Crystal & Space group & Theory & Phonon contribution to the Helmholtz free energy (T = 50 K) [meV atom⁻¹] & Phonon contribution to the Helmholtz free energy (T = 100 K) [meV atom⁻¹] & Phonon contribution to the Helmholtz free energy (T = 200 K) [meV atom⁻¹] & Phonon contribution to the Helmholtz free energy (T = 298 K) [meV atom⁻¹] & Phonon contribution to the Helmholtz free energy (T = 600 K) [meV atom⁻¹] & Phonon contribution to the Helmholtz free energy (T = 1000 K) [meV atom⁻¹] \\
\hline
BaIn$_{2}$As$_{2}$ & P2/m, No. 10 & r2SCAN+rVV10 & 21 & 15 & -11 & -49 & -209 & -481 \\
Ga$_{2}$CrS$_{4}$ & P$\bar{1}$, No. 2 & r2SCAN+rVV10 & 41 & 38 & 23 & -2 & -119 & -334 \\
olivine-type NaErGeO$_{4}$ & - & DFT-r2SCAN & 64 & 63 & 53 & 35 & -57 & -233 \\
CaY2Ge4O12 & Cmme & DFT-r2SCAN & 72 & 70 & 61 & 45 & -39 & -205 \\
SrLaMo$_{2}$O$_{8}$ & I$\bar{4}$, No. 82 & r2SCAN+U & 64 & 61 & 50 & 30 & -66 & -250 \\
C-type yttrium oxide & - & DFT-r2SCAN & 60 & 58 & 50 & 33 & -55 & -228 \\
stannite Cu2HgSiTe4 & I-42m & r2SCAN+rVV10 & 24 & 17 & -10 & -47 & -207 & -478 \\
Ag$_{2}$NiPdO$_{4}$ & P2/m, No. 10 & r2SCAN+U & 61 & 58 & 47 & 28 & -68 & -250 \\